DFT results

Task: estimate the r2SCAN+U result for VMn₂O₆ (P4₂/mnm).
Answer: mean phonon frequency (Mn) 326 cm-1, mean phonon frequency (V) 298 cm-1 and mean phonon frequency (O) 473 cm-1

Task: estimate the r2SCAN result for barium titanate (P2₁/m).
Answer: mean phonon frequency (Ba) 98 cm-1, mean phonon frequency (Ti) 364 cm-1 and mean phonon frequency (O) 402 cm-1

Task: estimate the r2SCAN+rVV10 result for SrBa₂I₆ (P-62m).
Answer: mean phonon frequency (Ba) 71 cm-1, mean phonon frequency (Sr) 89 cm-1 and mean phonon frequency (I) 71 cm-1

Q: What does r2SCAN give for Cu₅O₁₀P₂ (P-1)?
A: The mean phonon frequency (Cu) is 195 cm-1, the mean phonon frequency (P) is 625 cm-1 and the mean phonon frequency (O) is 502 cm-1.

Q: What does r2SCAN+U give for Ga₅MnLa₃O₁₄ (P321)?
A: The mean phonon frequency (La) is 126 cm-1, the mean phonon frequency (Mn) is 334 cm-1, the mean phonon frequency (Ga) is 251 cm-1 and the mean phonon frequency (O) is 438 cm-1.

Task: estimate the r2SCAN result for CuZrGe₂ (P4/nmm).
Answer: mean phonon frequency (Zr) 169 cm-1, mean phonon frequency (Cu) 158 cm-1 and mean phonon frequency (Ge) 167 cm-1

Q: What does r2SCAN+U give for FeCoLaSrO₆ (Cm)?
A: The mean phonon frequency is 307 cm-1, the Debye temperature of the mean phonon frequency is 589 K, the widest phonon gap is 0 cm-1, the zero point energy is 57.1 meV/atom and the isochoric specific heat at 298 K is 0.466 J/(g K).

Task: estimate the r2SCAN+U result for FrNiAlF6 (Imma).
Answer: mean phonon frequency (Fr) 46 cm-1, mean phonon frequency (Ni) 236 cm-1, mean phonon frequency (Al) 462 cm-1 and mean phonon frequency (F) 318 cm-1

Q: What does r2SCAN+U+rVV10 give for MnC₄H₄O₄·4H₂O (P-1)?
A: The mean phonon frequency (Mn) is 181 cm-1, the mean phonon frequency (H) is 1676 cm-1, the mean phonon frequency (C) is 902 cm-1 and the mean phonon frequency (O) is 438 cm-1.

Q: What does r2SCAN give for α-Ga₄GeO₈?
A: The mean phonon frequency (Ga) is 249 cm-1, the mean phonon frequency (Ge) is 275 cm-1 and the mean phonon frequency (O) is 500 cm-1.

Task: estimate the r2SCAN result for BeZn₄S₅ (I-4m2).
Answer: mean phonon frequency (Zn) 155 cm-1, mean phonon frequency (Be) 433 cm-1 and mean phonon frequency (S) 281 cm-1

Q: What does r2SCAN+rVV10 give for AlGaSbAs (R3m)?
A: The mean phonon frequency (Ga) is 159 cm-1, the mean phonon frequency (Al) is 307 cm-1, the mean phonon frequency (Sb) is 127 cm-1 and the mean phonon frequency (As) is 168 cm-1.

Task: estimate the r2SCAN+rVV10 result for H₃OBF₄ (P-1).
Answer: mean phonon frequency (H) 1668 cm-1, mean phonon frequency (B) 902 cm-1, mean phonon frequency (O) 477 cm-1 and mean phonon frequency (F) 355 cm-1

Task: estimate the r2SCAN+U result for CrMn₃O₆ (R-3).
Answer: mean phonon frequency (Mn) 256 cm-1, mean phonon frequency (Cr) 320 cm-1 and mean phonon frequency (O) 441 cm-1

Q: What does r2SCAN+rVV10 give for thallium(III) iodate (R-3)?
A: The mean phonon frequency (Tl) is 103 cm-1, the mean phonon frequency (I) is 189 cm-1 and the mean phonon frequency (O) is 405 cm-1.

Task: estimate the r2SCAN result for lithium beryllium silicate (Pc).
Answer: mean phonon frequency (Li) 433 cm-1, mean phonon frequency (Be) 661 cm-1, mean phonon frequency (Si) 597 cm-1 and mean phonon frequency (O) 524 cm-1